Computed values

Calculations on Ge₂In₂S₅ in P-3m1 with rVV10 yield a volume of 22.8 Å³/atom.
With DFT-r2SCAN, we obtain for Al₅Fe₆Nb in Immm (remark: metallic, and in good metals electrons carry most of the heat) a B/G of 1.29, a longitudinal wave velocity of 6.06 km/s, a shear-wave speed c_s of 3.74 km/s, an average elastic wave velocity v_m of 4.12 km/s, a Debye temperature (Θ_D) of 525 K and a theoretical minimum κ_L of 1.4 W m⁻¹ K⁻¹.
With CHGNet 0.3.0 (machine-learned potential), we obtain for Mn2AlB2 MAB phase in Cmmm (-2% uniaxial strain along [001]) a ΔE vs. the undeformed cell of 1.231 meV per atom and a uniaxial stress σ (positive in tension) of -2.271 GPa.
With r2SCAN+U+rVV10, we obtain for CoSb₂O₃Cl₂ in P-1 a magnitude of the Co spin magnetic moment with spin-orbit coupling of 2.56 μB.
With DFT-r2SCAN, we obtain for Pd3Pt2Sb in Cmmm a palladium 4d occupation number per atom of 9.3, a DOS-weighted average of E − E_F over occupied Pd 4d states of -2.81 eV, a platinum 5d occupation number per atom of 9.1, a DOS-weighted average of E − E_F over occupied Pt 5d states of -3.07 eV, an antimony 5s occupation number per atom of 1.6 and a DOS-weighted average of E − E_F over occupied Sb 5s states of -10.28 eV.
Calculations on ordered MnGa₀.₅Al₀.₅ in Pmmm with DFT-r2SCAN yield a volume of 14.0 Å³/atom.
With HSE06 + SOC, we obtain for free holes in ilmenite SnCdO₃ in R-3 a Seebeck coefficient at 600 K and a carrier concentration of 1e+18 cm⁻³ of 888 μV/K, a Seebeck coefficient at 600 K and a carrier concentration of 1e+19 cm⁻³ of 690 μV/K, a Seebeck coefficient at 600 K and a carrier concentration of 1e+20 cm⁻³ of 491 μV/K and a Seebeck coefficient at 600 K and a carrier concentration of 1e+21 cm⁻³ of 294 μV/K.
With DFT-r2SCAN, we obtain for PtRh in R-3m an imaginary part of the interband dielectric function at 0.5 eV of 168, an imaginary part of the interband dielectric function at 0.75 eV of 76, an imaginary part of the interband dielectric function at 1 eV of 55, an imaginary part of the interband dielectric function at 1.25 eV of 45, an imaginary part of the interband dielectric function at 1.5 eV of 40 and an imaginary part of the interband dielectric function at 2 eV of 23.
Calculations on amorphous Al58Si36Zr6 oxide with r2SCAN+rVV10 (remark: a learned potential made the glass) yield a mass per unit volume of 2.995 g/cm³, an E-modulus of 119.258 GPa, a mean cationic coordination number ⟨CN⟩ of 4.451, a mean bond distance of 1.776 angstrom and a formation energy E_f of -3.115 eV per atom.
Calculations on BeCd₂Mg₃S₃Te₃ in Cm with DFT-PBEsol yield a volume of 26.2 Å³/atom.
With DFT-r2SCAN, we obtain for PdCdF₄ in I4/mcm a volume of 13.1 Å³/atom.
Calculations on a-Ge₇As₃₁Se₆₂ with r2SCAN+rVV10 (remark: a learned potential made the glass; its conductivities tend to be high) yield a Cahill–Pohl κ_min at 300 K of 0.24 W m⁻¹ K⁻¹, a κ_min (Cahill-Pohl, high-T limit) of 0.24 W m⁻¹ K⁻¹, a longitudinal sound velocity of 2.07 km/s and a transverse speed of sound of 1.07 km/s.
With DFT-PBEsol, we obtain for AgSr₂LiO₄ in P4/mmm (remark: doubtful) a static k value of 13.9.
Calculations on CuAgNaF₅ in C2/c with DFT-r2SCAN yield a m*_DOS (electrons) of 7.2 m_0, a N_c at 300 K of 4.8e+20 per cm³, an energy difference from the first conduction band to the next with the same spin of 0.00 eV, a m_h* of 4.5 m_0, a hole density-of-states effective mass of 5.6 m_0 and a N_V (300 K) of 3.3e+20 per cm³.
Calculations on AgPtPd₂Ca₄ in R-3m with DFT-r2SCAN yield an imaginary part of the interband dielectric function at 0.5 eV of 26, an imaginary part of the interband dielectric function at 0.75 eV of 29, an imaginary part of the interband dielectric function at 1 eV of 40, an imaginary part of the interband dielectric function at 1.25 eV of 37, an imaginary part of the interband dielectric function at 1.5 eV of 26 and an imaginary part of the interband dielectric function at 2 eV of 8.6.
Calculations on TaTiGe₂Si₂ in F222 with r2SCAN+SOC yield a DOS within ~0.2 eV of E_F of 0.282 states/eV per atom.
Calculations on In₂Au₆Pd in C2/m with DFT-r2SCAN yield a volume of 17.9 Å³/atom.
Calculations on HfSb₂ in P4/nmm (+4.5% shear, axes [110] and [001]) with DFT-PBEsol (remark: without LO-TO splitting) yield a highest optical phonon frequency at Γ of 207 cm-1.
With WC, we obtain for V₂LuLaO₈ in I-4m2 (superlattice with a 1 + 1 repeat) (remark: doubtful) a harmonic average of the effective mass of holes over crystal directions of 4.164 m_0.
Calculations on Ir₂RbAs₂ in I4/mmm with HSEsol yield a calculated VBM–CBM gap of 0.00 eV.
With r2SCAN+U, we obtain for LiMn3(HSeO3)6(SeO3)2 in R-3 a mean Li Bader volume of 3.2 Å^3, a mean Mn Bader volume of 8.0 Å^3, a mean H Bader volume of 1.5 Å^3, a mean Se Bader volume of 16.3 Å^3 and a mean O Bader volume of 15.4 Å^3.
With r2SCAN+rVV10 shifted to the HSE06 gap, we obtain for ScNa₂Cl₅ in Cmcm a long-wavelength refractive index of 1.64, an electronic contribution to the dielectric constant of 2.70, a real refractive index (589 nm) of 1.67, a birefringence Δn at long wavelengths of 0.047, a birefringence Δn at 589 nm of 0.052 and a V-number of 32.
Calculations on InScO₃ in P6₃/mmc with DFT-r2SCAN yield a m_e* of 0.32 m_0.
Calculations on BiAgSrCl₆ in P-31c with r2SCAN+rVV10 yield a volume of 28.2 Å³/atom.